| compound | space group | system | method | remark | result |
|---|---|---|---|---|---|
| LiYHfS4 | Imma | - | r2SCAN | - | field gradient Vzz (Li) 0.014 ×10²¹ V/m²; field gradient's asymmetry (Li) 0.14; quadrupole coupling size (Li) 0.013 MHz; highest NQR line (Li) 0.007 MHz; field gradient Vzz (Y) 3.01 ×10²¹ V/m²; field gradient's asymmetry (Y) 0.88 |
| YPd2Al | P63/mmc | at 9 GPa | r2SCAN | - | volume 17.5 Å³ per atom |
| Mo3Al on amorphous HfSiO4 | - | - | r2SCAN | a learned potential made the glass; this method failed a lab check: effective work function on HfO₂ | effective work function 3.997 eV |
| GdOBr | P4/nmm | - | r2SCAN | - | largest spin moment on one atom 6.800 μB |
| monoclinic Rb4AmO4 | C2/m | - | r2SCAN+rVV10 | - | sizes of spin moments (with spin-orbit coupling, Am) 3.97 μB |
| tetragonal PrB2C2 | P4/mbm | - | r2SCAN | metallic, and in good metals electrons carry most of the heat | electronic thermal conductivity by Wiedemann Franz at 300 K 47 W/(m K); bulk over shear modulus 1.38; longitudinal sound speed 7.93 km/s; transverse sound speed 4.81 km/s; mean sound speed 5.31 km/s; Debye temperature 705 K; minimum lattice thermal conductivity 1.9 W/(m K) |
| Cu2SbTe2 | R-3m | (0001) surface | r2SCAN | - | surface energy 0.21 J/m² |
| monoclinic BaLa2Ga2As4 | Pc | - | r2SCAN | - | density 5.65 g/cm³; cohesive energy 4.25 eV/atom |
| tetragonal SnGeS4 | P-42c | - | r2SCAN | without LO-TO splitting | highest zone-center phonon frequency 406 cm⁻¹ |
| Cr3(PO4)2 | P21/c | - | r2SCAN+U | - | net magnetic moment 0.00 μB per atom |
| Al2CS | R-3m | - | r2SCAN | - | density 2.57 g/cm³; energy above competing phases -21 meV/atom; cohesive energy 5.16 eV/atom |
| triclinic Na3Li(C2O4)2 | P-1 | - | r2SCAN+rVV10 | - | volume 10.8 Å³ per atom |
| monoclinic CoCuInSb | P2/m | - | PBEsol | - | density of states within about 0.2 eV of the Fermi level 0.523 states/eV per atom |
| monoclinic BaCa4O5 | C2/m | - | vdW-DF-cx | - | formation energy -3.11 eV per atom |
| Ca2PdAlO6 | P21/c | - | r2SCAN | - | resistivity times mean free path along worst axis 31.4 ×10⁻¹⁶ Ω m² |
| monoclinic lanthanum(III) molybdate | C2/c | at a temperature of 300 K | r2SCAN | - | lattice thermal conductivity within one 100 nm grain (a) 1.4 W/(m K); lattice thermal conductivity within one 100 nm grain (b) 1.2 W/(m K); lattice thermal conductivity within one 100 nm grain (c) 1.1 W/(m K) |
| triclinic Na4Li4HfZrO8 | P-1 | - | LAK | - | mean electron effective mass 0.65 electron masses |
| orthorhombic Ti9Se2 | Pbam | - | r2SCAN | - | volume 16.7 Å³ per atom |
| MgNb2O6 | Pbcn | O vacancy, site 8d at 0.08 0.12 0.59 | r2SCAN with HSE06 band edges | further charges may be stable | unpaired electrons (charge +2) 0.00; unpaired electrons (charge +1) 1; unpaired electrons (charge 0) 2 |
| orthorhombic SrNi2Zn2 | Fddd | - | r2SCAN | - | field gradient Vzz (Sr) -5.22 ×10²¹ V/m²; field gradient's asymmetry (Sr) 0.90; quadrupole coupling size (Sr) 38.5 MHz; highest NQR line (Sr) 5.97 MHz; field gradient Vzz (Ni) 2.72 ×10²¹ V/m²; field gradient's asymmetry (Ni) 0.68 |
| tetragonal Fe3Ni2 | P4/mmm | - | r2SCAN | - | reflectance (450 nm) 58 %; reflectance (550 nm) 62 %; reflectance (633 nm) 61 %; reflectance (650 nm) 60 % |
| tetragonal Pd3CuZn2 | P4/mmm | - | r2SCAN | - | plasma frequency 6.37 eV; rms Fermi velocity 9.40 ×10⁵ m/s; resistivity times mean free path 11.9 ×10⁻¹⁶ Ω m²; lowest plasma frequency 5.95 eV; highest plasma frequency 7.14 eV; resistivity times mean free path along best axis 9.25 ×10⁻¹⁶ Ω m² |
| wurtz-stannite Cu2CdSiSe4 | - | - | r2SCAN | - | bulk over shear modulus 2.58; longitudinal sound speed 4.31 km/s; transverse sound speed 2.18 km/s; mean sound speed 2.44 km/s; Debye temperature 258 K; minimum lattice thermal conductivity 0.61 W/(m K) |
| rhombohedral Pt3Cu4 | R3m | under biaxial strain of -1.5% in the (10-10) plane | r2SCAN | - | lattice constant c 44.04 Å; density 15.10 g/cm³; mean distance to the nearest neighbour 2.550 Å; shortest distance from Pt to its first shell of neighbours 2.607 Å; longest distance from Pt to its first shell of neighbours 2.873 Å; strain normal to the (10-10) plane 1.325 % |
| tetragonal La3AgIn2Se8 | I-42d | temperature: 300 | r2SCAN | - | lattice thermal conductivity in its best direction at 300 K by the Boltzmann equation in r2SCAN 0.46 W/(m K); mean lattice thermal conductivity with one isotope of each element at 300 K by the Boltzmann equation in r2SCAN 0.43 W/(m K); share of the heat-carrying phonons' scattering that is by four-phonon collisions at 300 K by the Boltzmann equation in r2SCAN 20.0 %; free path beyond which half of the heat is carried at 300 K by the Boltzmann equation in r2SCAN 8.0 nm; lattice thermal conductivity along a at 300 K by the Boltzmann equation in r2SCAN 0.41 W/(m K); lattice thermal conductivity along b at 300 K by the Boltzmann equation in r2SCAN 0.41 W/(m K) |
| wurtzite gallium nitride | - | sulfur–hydrogen defect pair (S_N–H_i) | HSE06 | - | transition level above valence band (+2/0) 2.18 eV; transition level below conduction band (+2/0) 1.02 eV |
| orthorhombic FeI3Cl4 | Imm2 | - | r2SCAN+U+rVV10 | - | field gradient Vzz (Fe) 3.27 ×10²¹ V/m²; field gradient's asymmetry (Fe) 0.91 |
| GaAlTe3 | Cc | holes | r2SCAN + spin-orbit coupling | The undoped crystal's own electrons and holes change the coefficient by 10 μV/K or more up to 10¹⁸ per cm³ at 900 K, and the second set's often at heavier doping and lower temperature too. Those values hang on the gap, and on giving electrons and holes the same relaxation time. r2SCAN usually makes a gap too narrow. HSE06 gives these bands a gap of 1.23 eV | highest power factor over relaxation time (with a coefficient of at least 100 microvolt per K, 300 K) 4.7 ×10¹⁰ W/(m K² s) |
| orthorhombic V2CoIr5 | Pbam | - | r2SCAN | - | states at Fermi level with spin-orbit coupling 0.43 per eV per atom; cohesive energy with spin-orbit coupling 6.19 eV/atom |
| NaBa3IrO6 | R-3c | - | r2SCAN | - | mean spins with what they induce (Ir) 1.95 μB |
| triclinic AsCl2Br | P1 | under 2 GPa pressure | LDA | doubtful: it relaxed to a cell whose proportions differ from the given one's by over 8%; without LO-TO splitting | highest zone-center phonon frequency 330 cm⁻¹ |
| monoclinic Ca2Ni2Ir | C2/c | - | r2SCAN | - | computed band gap 0.00 eV |